Formula & Space group & Method & Isotropically averaged refractive index n(λ → ∞) & experimental value \\
\hline
LiInS2 & R-3m & PBEsol & 2.620 & LiInS2 (Pna21): refractive index = 2.1538 (single crystal, at 1600 nm, greatest principal value, as-grown) \\
InN$_{3}$ScY & P3m1, #156 & PBEsol & 3.066 & - \\